DFT results

AsMgPSi [I2₁2₁2₁], Si-site Nb (Nb_Si) by hybrid DFT (HSE06) -> transition level above valence band (+1/0) 0.76 eV, transition level below conduction band (+1/0) 1.13 eV, transition level above valence band (0/-1) 1.72 eV, transition level below conduction band (0/-1) 0.17 eV